{"formula": "K8AgAuBr6", "sg": "Immm", "xc": "DFT-r2SCAN", "volume of the conventional unit cell [Å³]": 1179, "number of formula units Z": 2}
{"formula": "Sb2Se2S", "sg": "R-3m", "xc": "r2SCAN+rVV10", "volume of the conventional unit cell (hexagonal axes) [Å³]": 392.7, "number of formula units Z": 3}
{"formula": "Mg6PdIn3", "sg": "P4/mmm", "xc": "r2SCAN+rVV10", "volume of the conventional unit cell (20 atoms) [Å³]": 416.6}
{"formula": "Na5CaH7", "sg": "Cmcm", "xc": "DFT-r2SCAN", "volume of the conventional unit cell (Z = 4) [Å³]": 709.3}